DFT results

Rh1 V15 (space group Pm-3m, No. 221)
functional: r2SCAN meta-GGA
color coordinate L*: 79
CIE a*: 1
CIE b*: 1
colour coordinate C* (CIELAB): 2

F6 Na1 Pt1 Rb1 (space group P312, No. 149), neutral sodium self-interstitial, calculated in a cell of 27 atoms
functional: DFT (PBEsol)
total spin magnetic moment of the cell: 1 Bohr magnetons
largest local spin magnetic moment μ_spin: 0.204 Bohr magnetons

Cs2 O7 Pa2 Sr1 (space group I4/mmm, No. 139)
functional: r2SCAN meta-GGA
magnitude of CQ(Sr): 2.38 MHz
Sr NQR frequency ν_NQR (highest line): 0.397 MHz
Vzz(Pa): -5.49 ×10²¹ V/m²
EFG asymmetry (Pa): 0.00

Y2Nb2GeSi (space group P4mm)
functional: r2SCAN meta-GGA
bulk modulus B: 107 GPa

SrNb2O4 (space group Pbcm), at 600 K
functional: r2SCAN meta-GGA
κph: 9.9 W/m·K
monoisotopic lattice thermal conductivity: 10 W/m·K
lattice contribution to the thermal conductivity with 100 nm grains: 8.0 W/m·K
thermal diffusivity α (lattice only): 3.5 mm²/s
isochoric heat capacity per unit volume: 2.87 MJ/(m³ K)
heat-capacity-weighted anharmonic phonon linewidth as a percentage of frequency: 1.1

ordered Mg0.5Hg0.5I (space group R-3m, No. 166), (11-20)-oriented surface, 6.1-Å-thick slab
functional: sX-LDA
E_vac − E_CBM: 3.10 eV

ordered ZrSe0.5S1.5 (space group C2/m, No. 12), nickel incorporated on the zirconium sublattice, 4i site at (0.25, 0, 0.12), under the growth conditions most favorable for the defect
functional: r²SCAN+rVV10 with HSE06 band edges
remark: further charges may be stable
formation energy in the 0 charge state with the Fermi level at the valence band maximum: 1.81 eV
formation energy in the -1 charge state with the Fermi level at the valence band maximum: 2.45 eV
formation energy in the -2 charge state with the Fermi level at the valence band maximum: 3.41 eV
formation energy in the -3 charge state with the Fermi level at the valence band maximum: 5.35 eV

Ga2 Sc5 Te1 (space group I4/mcm, No. 140)
functional: r2SCAN meta-GGA
N(EF) including spin-orbit coupling: 0.72 per eV per atom

CuCr5S8 (space group F-43m)
functional: r2SCAN meta-GGA
dNN(Cu–S): 2.29 Å
dNN(Cr–S): 2.31 Å

Heusler Co2MnGa, dilute limit of Al doping
functional: r2SCAN meta-GGA
remark: it replaces Ga; with a chemical potential of -0.43 eV for the replaced atom
dissolution energy from the elemental solute: -0.96 eV

ordered NiGe0.5Si0.5 (space group P21/m, No. 11), (001)-oriented surface, 5.7-Å-thick slab
functional: DFT (PBEsol)
surface energy γ: 1.60 J/m²

O6 Sn1 V2 (space group P-31m, No. 162), spin-paired calculation
functional: TM
remark: doubtful: it includes the strain energy of another functional's geometry
energy relative to the ferromagnetically initialized configuration: 128.1 meV per V atom

Bi1 Cu1 S4 Sn1 (space group Imma, No. 74), p-type transport
functional: HSE06 with spin–orbit coupling
maximum S²σ/τ at 300 K: 18 ×10¹⁰ W/(m K² s)
maximum S²σ/τ at 600 K: 35 ×10¹⁰ W/(m K² s)
maximum S²σ/τ at 900 K: 47 ×10¹⁰ W/(m K² s)

Hf2 Ru1 Ta2 (space group I4/mmm, No. 139)
functional: r2SCAN meta-GGA
remark: metallic, and in good metals electrons carry most of the heat
Wiedemann–Franz estimate of the electron thermal conductivity in PBEsol at 300 K: 15 W/m·K
B/G: 2.39
longitudinal elastic wave velocity (vl): 4.22 km s⁻¹
transverse elastic wave velocity vt: 2.19 km s⁻¹
average speed of sound: 2.45 km s⁻¹
TD: 277 K
glass limit of κ_lat: 0.69 W/m·K

As1 In3 Te3 (space group Cm, No. 8), conduction electrons
functional: HSE06 with spin–orbit coupling
thermopower at 300 K for a doping level of 1e+18 cm⁻³: -188 μV K⁻¹
thermopower at 300 K for a doping level of 1e+19 cm⁻³: -64 μV K⁻¹

Fe2 O9 Pt1 Sr3 (space group P-3m1, No. 164)
functional: r²SCAN+U
color coordinate L*: 56
CIE a*: 5
CIE b*: 13
colour coordinate C* (CIELAB): 14

Cl5 Pu1 Rb2 (space group Pnma, No. 62), (100)-oriented surface, terminated by Cl over Cl and 2 Rb
functional: r²SCAN+rVV10
position of filled surface states above the valence band edge: 0.10 eV
scalar surface stress ½ Tr f (positive if tensile): 0.0 N/m

Ba2 Ca1 S6 Sr3 (space group C2/m, No. 12)
functional: HSE06 hybrid DFT
optical permittivity ε_opt: 4.30
real part of the refractive index: 2.07
double refraction: 0.002
optical reflectivity at photon energies below Eg: 0.122
electronic polarizability volume: 42.5 Å³ per formula unit

Ir1 Mg4 Pd1 Si2 (space group P-6m2, No. 187), (10-11)-oriented surface, terminated by half a plane of Mg over MgSi and Pd and, on the other side, terminated by half a plane of Mg over Mg, MgSi and Ir
functional: r2SCAN meta-GGA
averaged surface energy E_surf: 1.26 J/m²
mean surface stress (fxx + fyy)/2 (tension positive): 1.3 N/m

wurtzite-derived Zn3WN4
functional: r2SCAN meta-GGA
B/G: 2.43
longitudinal elastic wave velocity (vl): 5.81 km s⁻¹
transverse elastic wave velocity vt: 2.99 km s⁻¹
average speed of sound: 3.35 km s⁻¹
TD: 434 K
glass limit of κ_lat: 1.2 W/m·K

Ge1 Ir2 Ti1 (space group Fm-3m, No. 225)
functional: PET-OMat-S (machine-learned potential)
remark: without LO-TO splitting
highest-frequency Γ mode without LO–TO splitting: 199 cm^-1

Mn1 Te3 Zn2 (space group P3m1, No. 156)
functional: r²SCAN+rVV10
mean Bader basin volume V_Bader of Zn: 17.0 Å^3
mean Bader basin volume V_Bader of Mn: 16.9 Å^3
mean Bader basin volume V_Bader of Te: 41.1 Å^3

In2 Mg2 Te5 (space group P-3m1, No. 164), for T = 300 K
functional: r²SCAN+rVV10
v_median of heat carriers along the axis of smallest κ: 1.0 km s⁻¹
median phonon lifetime (heat-carrying modes, minimum-κ direction): 46 ps

InGaO3 II, missing gallium atom
functional: HSE06 hybrid DFT
remark: further charges may be stable
(3+/+) charge transition level above the VBM: 0.77 eV
(3+/+) charge transition level below the CBM: 2.51 eV
(+/0) charge transition level above the VBM: 1.75 eV
(+/0) charge transition level below the CBM: 1.52 eV
(0/2-) charge transition level above the VBM: 1.89 eV
(0/2-) charge transition level below the CBM: 1.38 eV